Sn₄S₇Te [P3m1] was studied in rVV10 (remark: doubtful: the cells may differ in a second way, such as a distortion that only some of them made, so their differences needn't come from the stated change), where its DOS near E_F (about ±0.4 eV) equals 0.394 states/eV per atom.
Hf₂Sn₃Te₁₀ [P3̄m1] (-2% biaxial strain in the (0001) plane) was studied in MVS, where its DOS near E_F (about ±0.4 eV) equals 0.146 states/eV per atom.